First-principles data

compound & space group & system & method & result & measured \\
\hline
Nb3SnS5Se3 & P3m1 & at 1.5 GPa & r2SCAN+rVV10 & lattice constant a 3.494 Å; lattice constant c 23.53 Å; density 5.304 g/cm³; mean distance to the nearest neighbour 2.536 Å; shortest distance from S to its first shell of neighbours 2.485 Å; longest distance from S to its first shell of neighbours 2.496 Å & - \\
PtNi$_5$Sn$_2$ & I4/mmm & Pb$_{Sn}$, 1 in 8 & r²SCAN & lattice constant a 5.383 Å; lattice constant c 7.391 Å; mean distance from the doped site to its 12 nearest neighbours 2.700 Å; change in volume per atom 0.771 % & - \\
C15 ScAl2 & Fd-3m & - & HSEsol & lattice constant a 7.521 Å & a = 7.58 Å (Cu2Mg type) \\
Ag3AsO4 & R3c & - & r²SCAN & lattice constant a 8.698 Å; lattice constant c 10.62 Å; density 6.620 g/cm³; mean distance to the nearest neighbour 1.919 Å; shortest distance from As to its first shell of neighbours 1.697 Å; longest distance from As to its first shell of neighbours 1.716 Å & Ag3AsO4 (P-43n): density = 6.66 g/cm³ (298 K) \\